C15 NdPt₂ by DFT-r2SCAN (remark: other calculations of this phase find no net moment) => net magnetic moment 3.50 μB/formula unit
Ge1 I4 Li2 (space group No. 42) by DFT-r2SCAN => net magnetic moment 0.00 μB/formula unit
Ge2 Mn1 V1 Zr2 (space group No. 115) by DFT-r2SCAN (remark: doubtful; other calculations of this phase find no net moment) => net magnetic moment 1.25 μB/formula unit
Ag1 Au1 S1 (space group No. 141) by DFT-r2SCAN => net magnetic moment 0.00 μB/formula unit
Mn1 O41 Ta15 (space group No. 5) by DFT-r2SCAN (remark: the magnetic order is undecided) => net magnetic moment 0.17 μB/formula unit
Au1 K2 Sb1 (space group No. 63) by HSEsol => net magnetic moment 0.00 μB/formula unit
O6 Ti2 Zr1 (space group No. 74) by DFT-r2SCAN => net magnetic moment 0.00 μB/formula unit
NbCrMnAl5 (space group I4mm) by DFT-r2SCAN => net magnetic moment 0.00 μB/formula unit
Ge1 Pt2 Si1 Te2 (space group No. 8) by r2SCAN+rVV10 => net magnetic moment 0.00 μB/formula unit
nickel oxide (space group No. 166) by mBJ => net magnetic moment 0.00 μB/formula unit
Ag1 Mn2 (space group No. 139) by r2SCAN+rVV10 (remark: not the ground state) => net magnetic moment 7.64 μB/formula unit
Ca1 Co4 Cu3 O12 (space group No. 204) by r2SCAN+U => net magnetic moment 0.42 μB/formula unit
Ca2CoWO6 (space group Fm-3m) by HSE03 (remark: doubtful: the run may have ended in a false, metastable or unconverged electronic or spin state; another spin order may be lower) => net magnetic moment 1.0 μB/formula unit
Cl1 Fe2 I5 (space group No. 38) by r2SCAN+rVV10 (remark: another spin order may be lower) => net magnetic moment 8.19 μB/formula unit
HfZrV2O8 (space group P422) by DFT-PBEsol (remark: another spin order may be lower) => net magnetic moment 2.00 μB/formula unit
Nb3Rh (space group Pm-3n) by DFT-PBE => net magnetic moment 0.00 μB/formula unit